Crystal, Space group, Functional, Remark, Result
CsAuSn15Te15, P1, DFT-r2SCAN, -, total magnetic moment 0.00 μB per formula unit
Ba2InNbO6, P4mm, r2SCAN+rVV10, -, net moment 0.00 μB/formula unit
FePd2Te2, Ibam, DFT-r2SCAN, -, total spin moment per formula unit 2.88 μB
SrCrF6, R-3m, DFT-HSE06, another spin order may be lower, magnetic moment per formula unit 2.0 μB
Ba12Ni2Sn5, P-6, DFT-r2SCAN, -, net moment 0.00 μB/formula unit
NaLaTe2, R-3m, DFT-r2SCAN, -, total spin moment 0.00 μB per formula unit
CsCuHgSiS4, I2_12_12_1, DFT-HSE06, -, magnetic moment 0.00 μB/formula unit
SrP4O11, C2, DFT-r2SCAN, -, total magnetic moment per formula unit 0.00 μB